First-principles data

LiGe2N3 in Cmc21, (010) surface; r²SCAN; surface formation energy: 1.65 J m-2
Rb2SrSnTe4 in I-42m, (100) surface, 13.0 Å film; PBEsol; surface formation energy: 0.20 J m-2
Pb2TeF2 in I4/mmm, (103) surface; r²SCAN; surface formation energy: 0.24 J m-2
Cd2Sn2Sb3P (001) surface in C2, no. 5; r²SCAN; surface formation energy: 0.51 J m-2